First-principles data

With r2SCAN meta-GGA, we obtain for Pd4Au3Al (I4/mmm, #139) a cell volume V of 250.9 Å³, a number of formula units Z of 2 and a volume per atom of 15.68 Å³.

With DFT (PBE), we obtain for GeSi3 (R3m, #160) a cell volume V (hexagonal axes) of 253.7 Å³ and a number of formula units Z of 3.

Calculations on MnZn3Se4 (P-43m, #215) with r2SCAN meta-GGA yield a unit-cell volume of 188.5 Å³, a number of formula units Z of 1 and a volume per atom of 23.56 Å³.

Calculations on silicon ditelluride (SiTe2) (I-43m, #217) with r2SCAN meta-GGA yield a volume of the conventional unit cell (Z = 48) of 12560 Å³.